Simulation summary

| Compound | Space group | Theory | Result |
|---|---|---|---|
| Mg2C | Fm-3m | PET-OMAD-S (machine-learned potential) | unit cell volume (12 atoms) 160.0 Å³ |
| alpha-thorium disilicide | - | r²SCAN | cell volume 246.4 Å³; number of formula units Z 4 |
| BaCuInF₇ | C2/c, no. 15 | r²SCAN | conventional cell volume (Z = 4) 570.0 Å³ |
| ZrZnIn₂ | P4/mmm, no. 123 | HSE06 | cell volume V 80.32 Å³; number of formula units Z 1 |
| Zn₂ZrTiSn₂O₁₀ | Cm, no. 8 | SevenNet-0 (machine-learned potential) | unit cell volume 426.6 Å³; number of atoms in the cell 32; volume per atom 13.33 Å³ |
| monoclinic copper germanium sulphide | - | r2SCANh | cell volume V 438.2 Å³; number of atoms in the cell 24 |
| CsAuBr₂ | R3̄m, no. 166 | r2SCAN+rVV10 | cell volume (hexagonal axes) 650.6 Å³; number of atoms in the cell 12 |
| Ti₅FeSb₂ | I4/mcm, no. 140 | r²SCAN | conventional cell volume (Z = 4) 556.2 Å³ |
| TaAsO₄ | Pnna, no. 52 | HSE06 | unit cell volume (Z = 4) 319.9 Å³ |
| orthorhombic zinc silicon nitride | - | HSE06 | unit cell volume (Z = 4) 164.6 Å³; volume per atom 10.29 Å³ |
| HfTiIr | Imma | r²SCAN | unit cell volume (12 atoms) 206.0 Å³ |
| RbKF₂ | Fm3̄m, no. 225 | PBEsol | unit cell volume 280.7 Å³; number of atoms in the cell 16 |
| CaLuPd2 | Fm-3m | PBEsol | volume of the conventional unit cell 318.7 Å³; number of formula units Z 4 |
| C₁₀H₇N₃ | P1̄, no. 2 | rVV10 | conventional cell volume 401.8 Å³; number of formula units Z 2 |
| Pt₂CuAl | P4/mmm, no. 123 | r²SCAN | volume of the unit cell 55.00 Å³; number of formula units Z 1 |
| IrAuCd₄Al₂ | R3m, no. 160 | PBEsol | volume of the unit cell (hexagonal axes, 24 atoms) 463.1 Å³ |